Simulation summary

crystal & symmetry & case & method & remark & result & observed \\
\hline
Ti2Pt2Ni2InAl & P-4m2 & - & r2SCAN meta-GGA & - & N(E) within ~0.2 eV of E$_F$ 0.752 states/eV per atom & - \\
ScRhH6 & R-3m & - & DFT-LDA & - & N(E) within ~0.2 eV of E$_F$ 0.053 states/eV per atom & - \\
CsKAl$_2$Pb$_2$ & #99 & lattice parameters set to CsKIn$_2$Pb$_2$ values & r2SCAN meta-GGA & - & N(E) within ~0.2 eV of E$_F$ 0.330 states/eV per atom & - \\
Pt3In & I4/mmm & +2.4% uniaxial strain along [110], other dimensions held & r²SCAN+D3(BJ)-ATM+SOC & - & N(E) within ~0.2 eV of E$_F$ 0.790 states/eV per atom; average band velocity magnitude at E$_F$ 3.161 10⁵ m/s & - \\
Ti$_4$Ag$_3$ & #139 & (110) face, d$_{slab}$ = 10.2 Å & BEEF-vdW & - & N(E) within ~0.2 eV of E$_F$ 1.245 states/eV per atom & - \\
Ta2Co2Al & P4/mbm & (100) surface, 13.6 Å film & DFT-LDA & - & N(E) within ~0.2 eV of E$_F$ 0.783 states/eV per atom & - \\
TiCoAl & #63 & (001) face, d$_{slab}$ = 8.0 Å & HSE06 hybrid DFT & - & N(E) within ~0.2 eV of E$_F$ 0.529 states/eV per atom & - \\
AgNi$_2$InSb & #156 & - & GGA-PBEsol & - & N(E) within ~0.2 eV of E$_F$ 0.359 states/eV per atom; Voigt–Reuss–Hill shear modulus 49.09 GPa; VRH-averaged elastic modulus E 129.9 GPa; stiffness matrix element C11 193.8 GPa; stiffness matrix element C12 111.1 GPa; stiffness matrix element C13 77.00 GPa & - \\
Rh$_5$Cu & #12 & (110) face, d$_{slab}$ = 10.2 Å & BEEF-vdW & - & N(E) within ~0.2 eV of E$_F$ 1.746 states/eV per atom & - \\
ScNi4Ag & F-43m & - & PBEsol+SOC & - & N(E) within ~0.2 eV of E$_F$ 1.069 states/eV per atom & - \\
Hf$_2$Sn & #139 & - & optB88-vdW & - & N(E) within ~0.2 eV of E$_F$ 0.509 states/eV per atom; average band velocity magnitude at E$_F$ 3.333 10⁵ m/s & - \\
Ir$_5$Pd & #6 & at 4 GPa & r2SCAN meta-GGA & - & N(E) within ~0.2 eV of E$_F$ 1.252 states/eV per atom & - \\
BaSrPdGa & #160 & at 4 GPa & vdW-DF2 & - & N(E) within ~0.2 eV of E$_F$ 1.045 states/eV per atom; average band velocity magnitude at E$_F$ 2.936 10⁵ m/s & - \\
CaHg$_2$Sb$_2$ & #164 & - & DFT-LDA & - & N(E) within ~0.2 eV of E$_F$ 0.134 states/eV per atom; stiffness matrix element C11 76.82 GPa; stiffness matrix element C12 49.06 GPa; stiffness matrix element C13 30.54 GPa; stiffness matrix element C33 68.13 GPa; stiffness matrix element C44 -7.25 GPa & - \\
hexagonal TaSi$_2$ & - & -0.75% isotropic strain within the (0001) plane & r2SCAN meta-GGA & - & N(E) within ~0.2 eV of E$_F$ 0.340 states/eV per atom; strain energy 2.314 meV per atom; direction-averaged in-plane stress σ$_{ip}$ (positive for tension) -3.412 GPa & - \\
Zr$_2$V$_3$Cr & #166 & - & SCAN+rVV10 & - & N(E) within ~0.2 eV of E$_F$ 1.255 states/eV per atom & - \\
Gd2InO2 & I4/mmm & - & MVS & - & N(E) within ~0.2 eV of E$_F$ 0.390 states/eV per atom; degree of spin polarisation around E$_F$ 61.10 %; highest spin moment of any atom 6.728 Bohr magnetons & - \\
Mg$_7$Zn & #187 & +0.5% uniaxial strain parallel to [1$\bar{1}$00] & HSE06 hybrid DFT & doubtful & N(E) within ~0.2 eV of E$_F$ 0.322 states/eV per atom & - \\
AgAl4 & P-6m2 & - & WC & - & N(E) within ~0.2 eV of E$_F$ 0.397 states/eV per atom & - \\
SrIr2P2 & I4/mmm & -3% uniaxial strain along [110] & rSCAN & - & N(E) within ~0.2 eV of E$_F$ 0.384 states/eV per atom & - \\
NiAs-type CrS & #194 & lattice parameters set to NbS values & HSE06 hybrid DFT & - & N(E) within ~0.2 eV of E$_F$ 0.275 states/eV per atom; degree of spin polarisation around E$_F$ 92.64 %; highest spin moment of any atom 3.746 Bohr magnetons & unstrained CrS (C2/c): ordered moment 3.4 μB (for Cr, 77 K) \\
TaRh$_2$Al & #123 & -2% uniaxial strain parallel to [110] & GGA-PBEsol & - & N(E) within ~0.2 eV of E$_F$ 0.490 states/eV per atom; average band velocity magnitude at E$_F$ 6.086 10⁵ m/s; strain energy 4.250 meV per atom; σ (uniaxial, tension positive) -4.806 GPa & - \\
Sc$_2$InS & #166 & -3% uniaxial strain parallel to [1$\bar{1}$00] & MS0 & - & N(E) within ~0.2 eV of E$_F$ 0.471 states/eV per atom; average band velocity magnitude at E$_F$ 4.325 10⁵ m/s & - \\
USi3 & Pm-3m & - & GGA-PBEsol & - & N(E) within ~0.2 eV of E$_F$ 0.770 states/eV per atom; average band velocity magnitude at E$_F$ 4.402 10⁵ m/s & - \\